Calculated properties

We ran r2SCAN on Cd3ZnTe3S (R3m) and found that its unit cell volume (hexagonal axes, 24 atoms) is 735.0 Å³.